DFT results

With HSE06@PBE, we obtain for Al3PAs2 (P3m1) (+0.5% isotropic strain within the (0001) plane) a computed Eg^dir of 2.910 eV.
Measurements on AlN (P63mc) find a band gap of 6.28 eV. Calculations on w-AlN with PBEsol yield a computed Eg^dir of 4.112 eV.